r2SCAN gives Ti3Ta3Sn2 (space group R32) a G-modulus of 40.6 GPa, a Young's modulus E of 112 GPa, a Poisson coefficient of 0.37, a ρ_calc of 10.5 g cm⁻³, a hydrostatic bulk modulus of 147 GPa and a Ranganathan–Ostoja-Starzewski anisotropy index of 0.91.

r2SCAN predicts that W2MoAl8 (space group C2/m) has a formation energy per atom of -0.3 eV/atom.

r2SCAN predicts that Pd12Cu3Au (space group P4/mmm) has a ratio of absorption cross-section to particle volume for a small sphere suspended in water at wavelengths of 400 to 700 nm of 17 μm²/μm³ and a ratio of absorption cross-section to particle volume for a small sphere suspended in water at wavelengths of 700 to 1350 nm of 3.5 μm²/μm³.

r2SCANh predicts that Cu16Cd8Si7CSe24S8 (space group Cm) has a net magnetic moment μ of 0.0 μ_B/atom.